Bi2Te [P-3m1] | Meep, on r2SCAN+D4 | wire-grid extinction ratio (ER) at λ = 193 nm 7.4 dB | wire-grid polarizer transmittance at 193 nm 21 %